Q: What Sommerfeld coefficient has been measured for PuGa3 (R-3m, rhombohedral, in ferromagnetic state)?
A: 100 mJ/(mol K²).

Q: What Sommerfeld coefficient has been measured for V (low temperature)?
A: 9.2 mJ/(mol K²).

Task: give the experimental result for CeAl3 (approximate, low-temperature heavy-fermion state).
Answer: Sommerfeld coefficient 1700 mJ/(mol K²)

Task: give the experimental result for NbN0.908 (47.6 at.% N, nitrided powder).
Answer: Sommerfeld coefficient 2.63 mJ/(mol K²)

Task: give the experimental result for Na (bcc possibly partly transformed to hcp).
Answer: Sommerfeld coefficient 1.37 mJ/(mol K²)

Q: What Sommerfeld coefficient has been measured for CeCu2Si2 (heavy-fermion low-temperature C/T)?
A: 1000 mJ/(mol K²).

Q: What Sommerfeld coefficient has been measured for Zn (P63/mmc, A3)?
A: 0.66 mJ/(mol K²).

Task: give the experimental result for MoVC (hexagonal).
Answer: Sommerfeld coefficient 3.15 mJ/(mol K²)

Task: give the experimental result for Tl (P63/mmc, α, A3).
Answer: Sommerfeld coefficient 1.47 mJ/(mol K²)

Q: What Sommerfeld coefficient has been measured for Mo?
A: 1.8 mJ/(mol K²).

Task: give the experimental result for UPt3.
Answer: Sommerfeld coefficient 428 mJ/(mol K²)

Task: give the experimental result for Co2B.
Answer: Sommerfeld coefficient 13.401 mJ/(mol K²)